Computed values

r2SCAN predicts that Chevrel-phase SmMo<sub>6</sub>S<sub>8</sub> has an energy above the convex hull of 0.0 meV atom⁻¹, a Fermi-level density of states of 0.38 per eV per atom, an unrenormalized Sommerfeld coefficient γ<sub>0</sub> of 13.5 mJ/(mol K²) and a density ρ of 5.91 g/cm^3.
r2SCAN predicts that La<sub>8</sub>RuRhPt<sub>2</sub> (P2/m) has an energy above the convex hull of 54 meV atom⁻¹, a cohesive energy of the solid of 5.19 eV per atom, a Fermi-level density of states of 0.78 per eV per atom, an unrenormalized Sommerfeld coefficient γ<sub>0</sub> of 22.2 mJ/(mol K²), a density ρ of 7.19 g/cm^3 and a formation energy with SOC of -0.628 eV per atom.